First-principles data

We ran r2SCAN on cubic CmPd₃ (Pm3̄m, cubic) and found that its density of states at the Fermi level is 0.25 per eV per atom.
We ran r2SCAN on tetragonal BGaNi₅ (P4/mmm, tetragonal) and found that its density of states at the Fermi level is 0.67 per eV per atom.